Crystal & Space group & Method & Remark & Result \\
\hline
Ag1 Li1 S1 & R$\bar{3}$m & r2SCAN+D4 & - & unit cell volume (hexagonal axes, 18 atoms) 311.2 Å³ \\
S3 Si4 Sn4 Te9 & P1 & rVV10 & - & unit-cell volume 639.1 Å³; number of formula units Z 1 \\
In2MnNiO6 & P21/c & HSE & - & unit cell volume 206.7 Å³; number of formula units Z 2; volume per atom 10.33 Å³ \\
B1 Mo1 Ni2 & Pnma & r²SCAN & - & unit cell volume 164.3 Å³; number of atoms in the cell 16 \\
Be2 F1 Li1 O2 & Cmc2$_{1}$ & HSE & - & conventional cell volume 188.9 Å³; number of formula units Z 4 \\
Al2 Te3 & R$\bar{3}$c & CHGNet 0.3.0 (machine-learned potential) & - & cell volume V (hexagonal axes, 30 atoms) 839.2 Å³; volume per atom 27.97 Å³ \\
Ga1 Rh1 U1 & P$\bar{6}$2m & r²SCAN & - & cell volume V (Z = 3) 168.8 Å³ \\
Mn2Bi & P4/nmm & PET-OMat-S (machine-learned potential) & not the ground state & conventional cell volume (Z = 2) 114.4 Å³ \\
Fe1 O1 P1 & P2$_{1}$/c & r²SCAN & - & unit-cell volume (12 atoms) 131.4 Å³ \\
Al2 Se2 Te1 & Immm & r²SCAN & - & unit-cell volume 240.1 Å³; number of formula units Z 2 \\
Ba4 Mg5 Y1 & P4/mmm & GGA-PBEsol & - & cell volume 360.6 Å³; number of atoms in the cell 10 \\
Ba1 Ca4 Te5 & R$\bar{3}$m & r2SCAN+rVV10 & - & unit cell volume (hexagonal axes, 30 atoms) 1021 Å³ \\